Computed values

Formula	Symmetry	Case	Method	Result
Ba3O9WY2	P-3m1, trigonal	-	DFT (r2SCAN)	bulk modulus B 132 GPa
Ga3AlO6	R-3	-	DFT (r2SCAN)	mean electronic dielectric constant ε_∞ 3.729; zero-frequency electronic refractive index (directional average) 1.931; birefringence Δn (n_e − n_o) -0.029
Be4KP3	P4/mmm, tetragonal	-	DFT (r2SCAN)	energy above the convex hull 0.0 meV atom⁻¹; E_coh 3.75 eV atom⁻¹; mass per unit volume 2.22 g/cm^3
La3Ni4	Immm	-	DFT (r2SCAN)	real part ε_1 of the complex permittivity for 633 nm light -4.4; ε_2 at 633 nm 26
CaGa2GePd	I4mm, tetragonal	neutral B interstitial (B_i), 25 atoms per supercell	hybrid DFT (HSE06)	density of states within about 0.4 eV of the Fermi energy 0.196 states/eV per atom
HoNi4P2	P42/mnm	-	DFT (r2SCAN)	Ho 5d partial density of states at the Fermi level per eV per Ho atom 0.51; Ni 3d partial density of states at the Fermi level per eV per Ni atom 0.84; P 3p partial density of states at the Fermi level per eV per P atom 0.38
LiSrScBr6	P-31c	-	r2SCAN+rVV10 shifted to the HSE06 gap	optical absorption edge at 1 μm⁻¹ (direct transitions only) 4.64 eV; calculated excess of the optical onset over the energy gap 0.05 eV; optical absorption edge at 10 μm⁻¹ (direct transitions only) 4.69 eV; linear absorption coefficient (direct transitions, 589 nm) 0.00 per μm; ideal solar cell efficiency for a 0.5 μm thick absorber with direct absorption only 0.0 %
Pd7Pt3	C2/m, monoclinic	-	DFT (r2SCAN)	average Bader charge of Pd 0.08 e; average Bader charge of Pt -0.19 e
Ag7F5Se	Cmcm, orthorhombic	-	DFT (r2SCAN)	density of electronic states at ε_F 0.015 per eV per atom
ClI2OTa	C2/m, monoclinic	-	r2SCAN+rVV10	electron density-of-states effective mass 5.7 m_0; conduction-band effective DOS at room temperature 3.4e+20 per cm³; E_CB2 − E_CB1 0.17 eV; effective mass of holes 1.0 m_0; m*_DOS,h 1.7 m_0; effective density of states at the valence band edge at room temperature 5.5e+19 per cm³
Si3Y2	Imm2, orthorhombic	-	DFT (r2SCAN)	Y 4d partial density of states at the Fermi level per eV per Y atom 0.33; Si 3p partial density of states at the Fermi level per eV per Si atom 0.16
Se2S	C2	-	r2SCAN+rVV10	splitting of the top two valence bands 0.60 eV